InI (space group Cmcm) / PET-OMAD-S (machine-learned potential) / conventional cell volume (Z = 4): 276.0 Å³